TlBS3 in P21/c / r²SCAN / Cv (T = 50 K) 39.0 J/(mol K) / Cv (T = 100 K) 59.0 J/(mol K) / Cv (T = 200 K) 86.0 J/(mol K) / Cv (T = 298 K) 101.0 J/(mol K) / Cv (T = 600 K) 117.0 J/(mol K) / Cv (T = 1000 K) 122.0 J/(mol K)
Ga2SiTe in I-42d, tetragonal / r2SCAN+rVV10 / Cv (T = 50 K) 32.0 J/(mol K) / Cv (T = 100 K) 60.0 J/(mol K) / Cv (T = 200 K) 83.6 J/(mol K) / Cv (T = 298 K) 91.6 J/(mol K) / Cv (T = 600 K) 97.6 J/(mol K) / Cv (T = 1000 K) 98.8 J/(mol K)
CuPt-ordered In0.5Ga0.5P / r²SCAN / Cv (T = 50 K) 12.0 J/(mol K) / Cv (T = 100 K) 24.6 J/(mol K) / Cv (T = 200 K) 39.0 J/(mol K) / Cv (T = 298 K) 44.4 J/(mol K) / Cv (T = 600 K) 48.4 J/(mol K) / Cv (T = 1000 K) 49.4 J/(mol K)
2H-PbI2 in P-3m1, trigonal / r2SCAN+rVV10 / Cv (T = 50 K) 55.2 J/(mol K) / Cv (T = 100 K) 68.7 J/(mol K) / Cv (T = 200 K) 73.2 J/(mol K) / Cv (T = 298 K) 74.1 J/(mol K) / Cv (T = 600 K) 74.7 J/(mol K) / Cv (T = 1000 K) 74.7 J/(mol K) [measured: heat capacity 81.24 J/(mol K) (CdI2 type)]
C12H14CuN4O5 in C2, monoclinic / r2SCAN+rVV10 / Cv (T = 50 K) 72 J/(mol K) / Cv (T = 100 K) 151 J/(mol K) / Cv (T = 200 K) 263 J/(mol K) / Cv (T = 298 K) 364 J/(mol K) / Cv (T = 600 K) 572 J/(mol K) / Cv (T = 1000 K) 709 J/(mol K)
Rb2CaH4 in I4/mmm, tetragonal / r²SCAN / Cv (T = 50 K) 44.8 J/(mol K) / Cv (T = 100 K) 67.9 J/(mol K) / Cv (T = 200 K) 99.4 J/(mol K) / Cv (T = 298 K) 121.1 J/(mol K) / Cv (T = 600 K) 153.3 J/(mol K) / Cv (T = 1000 K) 165.9 J/(mol K)
NaTbSe2 in R-3m, rhombohedral / r2SCAN+rVV10 / Cv (T = 50 K) 37.2 J/(mol K) / Cv (T = 100 K) 73.6 J/(mol K) / Cv (T = 200 K) 92.0 J/(mol K) / Cv (T = 298 K) 96.0 J/(mol K) / Cv (T = 600 K) 98.8 J/(mol K) / Cv (T = 1000 K) 99.6 J/(mol K)
LiCoAs in P4/nmm, tetragonal / r²SCAN / Cv (T = 50 K) 11.7 J/(mol K) / Cv (T = 100 K) 34.8 J/(mol K) / Cv (T = 200 K) 59.4 J/(mol K) / Cv (T = 298 K) 67.2 J/(mol K) / Cv (T = 600 K) 72.9 J/(mol K) / Cv (T = 1000 K) 74.1 J/(mol K)
Cu2MgSiSe4 in I-42m / r²SCAN / Cv (T = 50 K) 63.2 J/(mol K) / Cv (T = 100 K) 121.6 J/(mol K) / Cv (T = 200 K) 168.8 J/(mol K) / Cv (T = 298 K) 184.0 J/(mol K) / Cv (T = 600 K) 195.2 J/(mol K) / Cv (T = 1000 K) 198.4 J/(mol K)
Cu2(CH4N2S)(CN)2 in P2_1, monoclinic / r²SCAN / Cv (T = 50 K) 53 J/(mol K) / Cv (T = 100 K) 104 J/(mol K) / Cv (T = 200 K) 169 J/(mol K) / Cv (T = 298 K) 206 J/(mol K) / Cv (T = 600 K) 260 J/(mol K) / Cv (T = 1000 K) 294 J/(mol K)
CuPtTeO6 in C2/c, monoclinic / r²SCAN / Cv (T = 50 K) 23.4 J/(mol K) / Cv (T = 100 K) 62.1 J/(mol K) / Cv (T = 200 K) 124.2 J/(mol K) / Cv (T = 298 K) 163.8 J/(mol K) / Cv (T = 600 K) 205.2 J/(mol K) / Cv (T = 1000 K) 216.9 J/(mol K)
Hg3AsS4Cl in P6_3mc, hexagonal / r2SCAN+rVV10 / Cv (T = 50 K) 92.7 J/(mol K) / Cv (T = 100 K) 144.0 J/(mol K) / Cv (T = 200 K) 193.5 J/(mol K) / Cv (T = 298 K) 208.8 J/(mol K) / Cv (T = 600 K) 220.5 J/(mol K) / Cv (T = 1000 K) 223.2 J/(mol K)
Sr2GdO4 in Pbam, orthorhombic / r²SCAN / Cv (T = 50 K) 30.1 J/(mol K) / Cv (T = 100 K) 78.4 J/(mol K) / Cv (T = 200 K) 133.0 J/(mol K) / Cv (T = 298 K) 153.3 J/(mol K) / Cv (T = 600 K) 168.7 J/(mol K) / Cv (T = 1000 K) 172.2 J/(mol K)
BaMg3Sn2 in C2/m, monoclinic / r²SCAN / Cv (T = 50 K) 60.0 J/(mol K) / Cv (T = 100 K) 106.8 J/(mol K) / Cv (T = 200 K) 135.6 J/(mol K) / Cv (T = 298 K) 142.8 J/(mol K) / Cv (T = 600 K) 148.2 J/(mol K) / Cv (T = 1000 K) 148.8 J/(mol K)
K2PbP4O12 in I-4, tetragonal / r²SCAN / Cv (T = 50 K) 86 J/(mol K) / Cv (T = 100 K) 162 J/(mol K) / Cv (T = 200 K) 258 J/(mol K) / Cv (T = 298 K) 317 J/(mol K) / Cv (T = 600 K) 410 J/(mol K) / Cv (T = 1000 K) 446 J/(mol K)
Heusler ScAu2In / r²SCAN / Cv (T = 50 K) 54.8 J/(mol K) / Cv (T = 100 K) 80.8 J/(mol K) / Cv (T = 200 K) 94.0 J/(mol K) / Cv (T = 298 K) 97.2 J/(mol K) / Cv (T = 600 K) 99.2 J/(mol K) / Cv (T = 1000 K) 99.6 J/(mol K)
CsH3P2O6 in P-1, triclinic / r²SCAN / Cv (T = 50 K) 52 J/(mol K) / Cv (T = 100 K) 86 J/(mol K) / Cv (T = 200 K) 132 J/(mol K) / Cv (T = 298 K) 164 J/(mol K) / Cv (T = 600 K) 228 J/(mol K) / Cv (T = 1000 K) 264 J/(mol K)
SrSc(BO3)2 in R-3 / r²SCAN / Cv (T = 50 K) 35 J/(mol K) / Cv (T = 100 K) 83 J/(mol K) / Cv (T = 200 K) 141 J/(mol K) / Cv (T = 298 K) 172 J/(mol K) / Cv (T = 600 K) 218 J/(mol K) / Cv (T = 1000 K) 236 J/(mol K)
monoclinic Rb2MoO4 / r²SCAN / Cv (T = 50 K) 58.8 J/(mol K) / Cv (T = 100 K) 93.8 J/(mol K) / Cv (T = 200 K) 125.3 J/(mol K) / Cv (T = 298 K) 141.4 J/(mol K) / Cv (T = 600 K) 162.4 J/(mol K) / Cv (T = 1000 K) 169.4 J/(mol K)
monazite-type SrSeO4 / r²SCAN / Cv (T = 50 K) 28.2 J/(mol K) / Cv (T = 100 K) 60.0 J/(mol K) / Cv (T = 200 K) 93.6 J/(mol K) / Cv (T = 298 K) 112.2 J/(mol K) / Cv (T = 600 K) 136.2 J/(mol K) / Cv (T = 1000 K) 144.0 J/(mol K)
Er2O2Se in P-3m1, trigonal / r²SCAN / Cv (T = 50 K) 26.0 J/(mol K) / Cv (T = 100 K) 59.0 J/(mol K) / Cv (T = 200 K) 92.5 J/(mol K) / Cv (T = 298 K) 107.0 J/(mol K) / Cv (T = 600 K) 119.5 J/(mol K) / Cv (T = 1000 K) 123.0 J/(mol K)
Ba2GaSnAs in P21/m / r2SCAN+rVV10 / Cv (T = 50 K) 67.5 J/(mol K) / Cv (T = 100 K) 101.5 J/(mol K) / Cv (T = 200 K) 117.5 J/(mol K) / Cv (T = 298 K) 121.5 J/(mol K) / Cv (T = 600 K) 124.0 J/(mol K) / Cv (T = 1000 K) 124.5 J/(mol K)
Zr2Ni2AlBi in I-42d, tetragonal / r²SCAN / Cv (T = 50 K) 32.4 J/(mol K) / Cv (T = 100 K) 85.8 J/(mol K) / Cv (T = 200 K) 127.2 J/(mol K) / Cv (T = 298 K) 138.6 J/(mol K) / Cv (T = 600 K) 147.0 J/(mol K) / Cv (T = 1000 K) 148.8 J/(mol K)
Y2MgCu2 in P4/mbm, tetragonal / r²SCAN / Cv (T = 50 K) 47.5 J/(mol K) / Cv (T = 100 K) 91.5 J/(mol K) / Cv (T = 200 K) 114.5 J/(mol K) / Cv (T = 298 K) 120.0 J/(mol K) / Cv (T = 600 K) 123.5 J/(mol K) / Cv (T = 1000 K) 124.5 J/(mol K)
zircon-type TbAsO4 / r²SCAN / Cv (T = 50 K) 18.0 J/(mol K) / Cv (T = 100 K) 50.4 J/(mol K) / Cv (T = 200 K) 89.4 J/(mol K) / Cv (T = 298 K) 110.4 J/(mol K) / Cv (T = 600 K) 135.6 J/(mol K) / Cv (T = 1000 K) 144.0 J/(mol K)
C22H12MnO8 in P-1, triclinic / r2SCAN+rVV10 / Cv (T = 50 K) 73 J/(mol K) / Cv (T = 100 K) 168 J/(mol K) / Cv (T = 200 K) 301 J/(mol K) / Cv (T = 298 K) 421 J/(mol K) / Cv (T = 600 K) 697 J/(mol K) / Cv (T = 1000 K) 869 J/(mol K)
Cu4HfTe4 in I-42m, tetragonal / r2SCAN+rVV10 / Cv (T = 50 K) 97.2 J/(mol K) / Cv (T = 100 K) 170.1 J/(mol K) / Cv (T = 200 K) 207.9 J/(mol K) / Cv (T = 298 K) 216.9 J/(mol K) / Cv (T = 600 K) 222.3 J/(mol K) / Cv (T = 1000 K) 224.1 J/(mol K)
Tm2MgSe4 spinel / r2SCAN+rVV10 / Cv (T = 50 K) 63.0 J/(mol K) / Cv (T = 100 K) 121.8 J/(mol K) / Cv (T = 200 K) 157.5 J/(mol K) / Cv (T = 298 K) 166.6 J/(mol K) / Cv (T = 600 K) 172.2 J/(mol K) / Cv (T = 1000 K) 173.6 J/(mol K)
RbIn3Cr2O8(OH)6 in R-3m / r²SCAN / Cv (T = 50 K) 94 J/(mol K) / Cv (T = 100 K) 198 J/(mol K) / Cv (T = 200 K) 338 J/(mol K) / Cv (T = 298 K) 424 J/(mol K) / Cv (T = 600 K) 533 J/(mol K) / Cv (T = 1000 K) 580 J/(mol K)
FeAs3O9 in Cc, monoclinic / r2SCAN+U / Cv (T = 50 K) 39 J/(mol K) / Cv (T = 100 K) 101 J/(mol K) / Cv (T = 200 K) 186 J/(mol K) / Cv (T = 298 K) 231 J/(mol K) / Cv (T = 600 K) 291 J/(mol K) / Cv (T = 1000 K) 311 J/(mol K)
CaIn2 in P63/mmc / r²SCAN / Cv (T = 50 K) 32.7 J/(mol K) / Cv (T = 100 K) 57.9 J/(mol K) / Cv (T = 200 K) 69.9 J/(mol K) / Cv (T = 298 K) 72.6 J/(mol K) / Cv (T = 600 K) 74.1 J/(mol K) / Cv (T = 1000 K) 74.7 J/(mol K)
La2NiAlO6 in C2/m, monoclinic / r2SCAN+U / Cv (T = 50 K) 28 J/(mol K) / Cv (T = 100 K) 79 J/(mol K) / Cv (T = 200 K) 157 J/(mol K) / Cv (T = 298 K) 196 J/(mol K) / Cv (T = 600 K) 233 J/(mol K) / Cv (T = 1000 K) 243 J/(mol K)